Formula & Symmetry & Case & Method & Remark & Surface energy per unit area [J m⁻²] \\
\hline
CuBe$_{3}$CoO$_{5}$(11$\bar{2}$2) surface & P6$_{3}$mc, No. 186 & spin-unpolarized & r2SCAN+U & may be polar & 2.19 \\
HoOF & R-3m & (0001) surface, ending in F over Ho & r2SCAN meta-GGA & - & 0.55 \\